First-principles data

Q: What does DFT (PBEsol) give for Zr3BN (R32)?
A: The cell volume (hexagonal axes) is 452.3 Å³ and the number of atoms in the cell is 30.

Q: What does r2SCAN+U give for CsVO2 (P212121)?
A: The cell volume is 308.0 Å³, the number of formula units Z is 4 and the volume per atom is 19.25 Å³.

Task: estimate the r2SCAN meta-GGA result for Sc₂GeSiO₇ (Cm).
Answer: cell volume (22 atoms) 264.9 Å³

Q: What does r2SCAN meta-GGA give for BaAl₄Ge₂Si (P4/mmm)?
A: The cell volume is 175.6 Å³ and the number of atoms in the cell is 8.

Q: What does HSE06+D3(BJ) give for Sb₃AsO₄F₄ (P1) (remark: doubtful: it relaxed to a cell whose proportions differ from the given one's by over 8%)?
A: The cell volume is 201.7 Å³ and the number of atoms in the cell is 12.

Q: What does DFT (PBEsol) give for In3GaN4 (P-43m)?
A: The cell volume is 115.1 Å³ and the number of formula units Z is 1.

Q: What does DFT (PBE) give for NaCuZnTe₂ (P3m1)?
A: The cell volume is 133.1 Å³, the number of atoms in the cell is 5 and the volume per atom is 26.61 Å³.

Q: What does r2SCAN meta-GGA give for elpasolite Rb₂KGaF₆ (Fm-3m)?
A: The cell volume (Z = 4) is 680.0 Å³.

Q: What does r2SCAN+U give for Sr₂NiIrO₆ (C2/m)?
A: The cell volume (20 atoms) is 243.4 Å³.

Task: estimate the DFT-LDA result for CuIn₂AsSe₂ (I-4m2).
Answer: cell volume 294.9 Å³ and number of formula units Z 2

Task: estimate the GFN1-xTB (tight binding) result for TiSi₂N₄ (R3m).
Answer: cell volume (hexagonal axes) 374.9 Å³ and number of formula units Z 6

Q: What does EAM (force field) give for Au3Cu2 (P-3m1)?
A: The cell volume is 79.71 Å³ and the number of formula units Z is 1.

Task: estimate the r2SCAN meta-GGA result for ordered Mg₀.₂₅Cd₀.₅Zn₀.₂₅S (P3m1).
Answer: cell volume (8 atoms) 185.9 Å³

Q: What does PET-MAD-S 1.6 (machine-learned potential) give for InGaSSe₂ (Cc)?
A: The cell volume (20 atoms) is 528.2 Å³ and the volume per atom is 26.41 Å³.

Q: What does r2SCAN meta-GGA give for CsNa2Au3Br6 (C2/m)?
A: The cell volume (Z = 2) is 927.5 Å³.

Q: What does r2SCAN meta-GGA give for Sc₃RuAg₂ (P4/mmm)?
A: The cell volume is 111.9 Å³ and the number of atoms in the cell is 6.

Q: What does DFT-LDA give for SnZn₃Se₃Te (R3m)?
A: The cell volume (hexagonal axes, Z = 3) is 626.6 Å³ and the volume per atom is 26.11 Å³.

Q: What does DFT (PBEsol) give for CaGeSi₄ (P-3m1)?
A: The cell volume is 250.7 Å³ and the number of atoms in the cell is 12.

Q: What does DFT (PBE) give for Hf₂CrN₃ (P-3m1)?
A: The cell volume is 64.48 Å³ and the number of formula units Z is 1.

Task: estimate the r2SCAN meta-GGA result for Zr₃Fe (Cmcm).
Answer: cell volume (Z = 4) 319.0 Å³ and volume per atom 19.94 Å³

Q: What does revPBE+D3 give for m-lanthanum vanadate?
A: The cell volume (24 atoms) is 334.1 Å³ and the volume per atom is 13.92 Å³.

Q: What does DFT (PBEsol) give for Pb₂SnTiO₆ (Amm2)?
A: The cell volume is 261.9 Å³ and the number of formula units Z is 2.

Q: What does DFT (PBEsol) give for Au6GeBi2 (P-3m1)?
A: The cell volume (Z = 1) is 181.4 Å³.

Q: What does SevenNet-l3i5 (machine-learned potential) give for SnPb₂S₃ (I4/mmm)?
A: The cell volume (12 atoms) is 316.5 Å³.